First-principles data

Q: What does r2SCAN+rVV10 give for amorphous Ga$_{0.28}$Se$_{0.72}$ (remark: a learned potential made the glass)?
A: The vibrational entropy at 300 K is 4.79 k_B per atom and the zero-point energy is 27.2 meV/atom.

Q: What does r2SCAN+rVV10 give for amorphous In55Sn45 oxide (remark: a learned potential made the glass)?
A: The vibrational entropy at 300 K is 2.55 k_B per atom and the zero-point energy is 64.4 meV/atom.

Q: What does r2SCAN+rVV10 give for amorphous Sb5Se87Te8 (remark: a learned potential made the glass)?
A: The vibrational entropy at 300 K is 5.48 k_B per atom and the zero-point energy is 22.9 meV/atom.

Q: What does r2SCAN+rVV10 give for amorphous Si$_{0.67}$La$_{0.2}$Zr$_{0.13}$O$_{1.9}$ (remark: a learned potential made the glass)?
A: The vibrational entropy at 300 K is 2.03 k_B per atom and the zero-point energy is 90.0 meV/atom.

Q: What does r2SCAN+rVV10 give for amorphous Ge$_{0.25}$Te$_{0.2}$Se$_{0.55}$ (remark: a learned potential made the glass)?
A: The vibrational entropy at 300 K is 5.09 k_B per atom and the zero-point energy is 26.2 meV/atom.

Q: What does r2SCAN+rVV10 give for amorphous Hf$_{0.7}$Al$_{0.22}$Zr$_{0.08}$O$_{1.89}$ (remark: a learned potential made the glass)?
A: The vibrational entropy at 300 K is 2.25 k_B per atom and the zero-point energy is 72.2 meV/atom.

Q: What does r2SCAN+rVV10 give for amorphous In$_{0.1}$Ge$_{0.21}$Sb$_{0.29}$Se$_{0.4}$ (remark: a learned potential made the glass)?
A: The vibrational entropy at 300 K is 5.21 k_B per atom and the zero-point energy is 23.1 meV/atom.

Task: estimate the r2SCAN+rVV10 result for amorphous Al78Hf16Ta6 oxide (remark: a learned potential made the glass).
Answer: vibrational entropy at 300 K 1.76 k_B per atom and zero-point energy 85.7 meV/atom

Q: What does r2SCAN+rVV10 give for amorphous Ti$_{0.59}$Ba$_{0.41}$O$_{1.59}$ (remark: a learned potential made the glass)?
A: The vibrational entropy at 300 K is 2.72 k_B per atom and the zero-point energy is 64.4 meV/atom.

Task: estimate the r2SCAN+rVV10 result for amorphous La74Al15Zr6Hf5 oxide (remark: a learned potential made the glass).
Answer: vibrational entropy at 300 K 2.92 k_B per atom and zero-point energy 56.2 meV/atom

Q: What does r2SCAN+rVV10 give for amorphous Si$_{0.64}$C$_{0.29}$O$_{0.07}$ (2.610 g/cm3) (remark: a learned potential made the glass)?
A: The vibrational entropy at 300 K is 1.68 k_B per atom and the zero-point energy is 85.5 meV/atom.

Q: What does r2SCAN+rVV10 give for an amorphous solid of 20.0% As, 80.0% Se by atoms (remark: a learned potential made the glass)?
A: The vibrational entropy at 300 K is 5.24 k_B per atom and the zero-point energy is 25.0 meV/atom.

Q: What does r²SCAN give for amorphous W$_{0.71}$Al$_{0.29}$ (remark: a learned potential made the glass; some cells are partly ordered)?
A: The vibrational entropy at 300 K is 3.99 k_B per atom and the zero-point energy is 34.2 meV/atom.

Task: estimate the r²SCAN result for amorphous La44Ti26Ca24W6 (remark: a learned potential made the glass; the alloy has partly unmixed).
Answer: vibrational entropy at 300 K 5.57 k_B per atom and zero-point energy 20.3 meV/atom

Task: estimate the r2SCAN+rVV10 result for amorphous Hf$_{0.49}$Ti$_{0.23}$Zr$_{0.16}$Sc$_{0.12}$O$_{1.94}$ (remark: a learned potential made the glass).
Answer: vibrational entropy at 300 K 2.29 k_B per atom and zero-point energy 69.7 meV/atom

Task: estimate the r2SCAN+rVV10 result for amorphous Zr67Ta33 oxide (remark: a learned potential made the glass).
Answer: vibrational entropy at 300 K 2.32 k_B per atom and zero-point energy 69.6 meV/atom